Ca2Li2O7Si2 [P6_122, #178] | r²SCAN | highest phonon frequency 1053 cm-1 | highest longitudinal phonon frequency at gamma 1053 cm-1 | mean phonon frequency 447 cm-1 | Debye temperature of the mean phonon frequency 857 K | widest phonon gap 167 cm-1 | zero point energy 83.1 meV/atom
alpha-lithium nitridovanadate, electrons as charge carriers | HSE06 + spin-orbit coupling | Seebeck coefficient at 300 K (doping 1e+18 per cm³) -584 μV/K | Seebeck coefficient at 300 K (doping 1e+19 per cm³) -386 μV/K | Seebeck coefficient at 300 K (doping 1e+20 per cm³) -193 μV/K | Seebeck coefficient at 300 K (doping 1e+21 per cm³) -48 μV/K
PtSSi [Pca2_1, #29] | PBEsol | hole mass (harmonic mean over directions) 0.389 m_e | shear modulus (Hill average) 89.16 GPa | Young's modulus (Hill average) 226.7 GPa | Poisson's ratio (Hill average) 0.272 | longitudinal speed of sound in a polycrystal 5.673 km/s
Li2Sb3Ti3 [P6_3/mcm, #193] | r²SCAN | density 5.69 g/cm³ | energy above competing phases 118 meV/atom | cohesive energy 3.61 eV/atom | states at Fermi level 0.44 per eV per atom
BiMg4N6P [Cm, #8] | r²SCAN | density 4.619 g/cm³ | mean distance to the nearest neighbour 1.884 Å | lattice constant a 5.812 Å | lattice constant b 10.03 Å | lattice constant c 5.198 Å | β of the conventional cell 90.52 °
GdGaO3 (gadolinium orthogallate) [Pnma, #62], T/K = 600 | r²SCAN | cubic forces at classical thermal displacements percent of harmonic 20 | four phonon percent of heat carrying phonons scattering 10 | tunnelling percent of conductivity 20
BeHgSe2 [I-42d, #122] | r²SCAN | net magnetic moment 0.00 μB/atom
Br3ClCs2Pb [Immm, #71] | r2SCAN+rVV10 | field gradient Vzz (Cl) 7.90 ×10²¹ V/m² | field gradient's asymmetry (Cl) 0.22 | quadrupole coupling size (Cl) 15.6 MHz | highest NQR line (Cl) 7.86 MHz
CoLaNiP2 [I-4m2, #119] | r²SCAN | unscreened plasma energy of free electrons 4.03 eV | least unscreened plasma energy over polarisations 3.89 eV | lowest plasmon 16.26 eV | plasmonic quality −ε1/ε2 at 633 nm 0.05 | sunlight absorbed by an opaque piece 46 % | daylight through a 10 nm film 35 %
amorphous Si67Ti20Li13 oxide | r2SCAN+rVV10 (remark: a learned potential made the glass) | mean Born charge (Li) 1.10 e | mean Born charge (O) -1.78 e | mean Born charge (Si) 3.40 e | mean Born charge (Ti) 3.96 e
tetragonal thallium monosulfide [I4/mcm, #140] | PBEsol | formation energy -0.21 eV/atom; vs lab value: formation enthalpy = -52.72 kJ/mol (298 K)
KTl2F7 [Cmmm] | r²SCAN | electron mass (along a) 0.39 m_e | electron mass (along b) 0.48 m_e | electron mass (along c) 0.50 m_e